First-principles data

## Pd3Se4 [Fd-3m]
DFT (PBEsol) results
unit cell volume: 1142 Å³
number of formula units Z: 8

## PbGeC2 [P-4m2]
DFT (r2SCAN) results
unit cell volume: 59.64 Å³
number of atoms in the cell: 4